Calculated properties

We ran r²SCAN+rVV10 on the orthorhombic BaMgF₄(010)/orthorhombic Sr₂Ta₂O₇(010) interface and found that its work of separation is 1.13 J/m², its shortest distance across is 2.45 Å and its interface dipole is 0.02 eV.
We ran r²SCAN+rVV10 on the tetragonal InGaAs₂(001) [zincblende (100)]/tetragonal MgSiAs₂(001) interface, lattice match 2 and found that its shortest distance across is 2.37 Å.
We ran GGA-PBEsol on Na2CdGeS4 in Pmn21 and found that its volume is 25.0 Å³ per atom.
When K2AuH in R-3m is calculated with WC, the lowest optical phonon at the zone centre (negative if imaginary) is 77.63 cm⁻¹.
We ran r²SCAN+U on triclinic MgMn₂P₂O₈ in P-1, #2 and found that its largest spin moment within a sphere is 4.21 μB.
We ran r²SCAN on CoGa2Al6 in P-62m and found that its volume is 15.6 Å³ per atom.
We ran r²SCAN on rhombohedral Ir₂TiHfLi₂GeSi in R3m, #160 and found that its density is 10.63 g/cm³ and its cohesive energy is 5.46 eV/atom.
When triclinic C₁₃H₁₅NO₆ in P-1, #2 is calculated with r²SCAN, the r2SCAN gap without the coupling is 2.89 eV.
When rhombohedral Co-Ni-Pt compound Co₂Ni₃Pt in R-3m, #166 is calculated with r²SCAN, the energy of formation is -0.04 eV per atom.
We ran r²SCAN on cubic La2O3 in Ia-3 (at 600 K) and found that its cubic forces at classical thermal displacements percent of harmonic is 21, its four phonon percent of heat carrying phonons scattering is 5 and its tunnelling percent of conductivity is 22.
When Zn2Ga in Cmcm is calculated with r²SCAN, the plasma frequency is 9.96 eV, the rms Fermi velocity is 14.9 ×10⁵ m/s, the resistivity times mean free path is 7.66 ×10⁻¹⁶ Ω m², the lowest plasma frequency is 7.74 eV, the highest plasma frequency is 11.01 eV and the resistivity times mean free path along best axis is 6.19 ×10⁻¹⁶ Ω m².
We ran r²SCAN on orthorhombic Ba-La-Ni compound BaLaNi₂ in Amm2, #38 and found that its unscreened plasma energy of free electrons is 2.54 eV, its least unscreened plasma energy over polarisations is 2.07 eV, its lowest plasmon is 10.17 eV, its plasmonic quality −ε1/ε2 at 633 nm is 0.01, its sunlight absorbed by an opaque piece is 45 % and its daylight through a 10 nm film is 27 %.
When a neutral Al vacancy in TiCoAl in I4mm (27-atom cell, from the pure elements) is calculated with GGA-PBEsol, the defect formation energy is 2.95 eV.
When Ni14AlSb in P4/mmm is calculated with r²SCAN, the net spin moment (with spin-orbit coupling) is 7.29 μB per formula unit.
When a monoclinic hafnium zirconium oxide HfZr₄O(20-1) slab in C2/c, #15 is calculated with r²SCAN, the work function is 4.19 eV.
When orthorhombic barium rhenium oxide Ba₂ReO₅ in Pnma, #62 is calculated with r²SCAN, the rms displacement along one axis at 298 K (Ba) is 0.092 Å, the rms displacement along one axis at 298 K (Re) is 0.067 Å and the rms displacement along one axis at 298 K (O) is 0.108 Å.